formula & space group & theory & ρλ product along the least favorable axis [×10⁻¹⁶ Ω m²] \\
\hline
Cu4 Sc3 Ti1 & P4/mmm & DFT-r2SCAN & 38.1 \\
N1 Sb2 Ti4 & Pbam & DFT-r2SCAN & 31.3 \\
C1 Fe2 Si2 Sr2 & C2/m & DFT-r2SCAN & 62.1 \\
Nb1 Pd1 Zn2 & P4/mmm & DFT-r2SCAN & 14.6 \\